MS2 gives La2PtAl3 (R-3m, rhombohedral) a density of states within about 0.2 eV of the Fermi level of 0.520 states/eV per atom.
optB88-vdW predicts that RuGe (R-3m) (on the lattice of PtGe) has a density of states within about 0.2 eV of the Fermi level of 1.337 states/eV per atom and a mean Fermi velocity of 2.718 10⁵ m/s.
DFT-r2SCAN predicts that TaAlN (P4/nmm, tetragonal) has a density of states within about 0.2 eV of the Fermi level of 0.358 states/eV per atom.
r2SCAN+SOC predicts that NaBaNb2O6 (P4/mmm, tetragonal) has a density of states within about 0.2 eV of the Fermi level of 0.182 states/eV per atom.